First-principles data

compound, space group, system, method, "lattice specific heat Cv at 298 K (harmonic phonons, ML potential) [J/(mol K)]"
ZrRuP2, Pnma, -, "PET-MAD, harmonic, at constant volume, on a structure that the potential relaxed and DFT didn't", 86.4
Ti3Sn12TeO32, Fmmm, element: Te, "a learned potential, harmonic, at constant volume, without any electrons' part, on a structure that the potential relaxed and DFT didn't", 883
Ag8Cd3Zn12Ga8SnS32, P1, -, "a learned potential, harmonic, at constant volume, without any electrons' part, on a structure that the potential relaxed and DFT didn't", 1446
WSi15C16, Cm, element: W, "a learned potential, harmonic, at constant volume, on a structure that the potential relaxed and DFT didn't", 438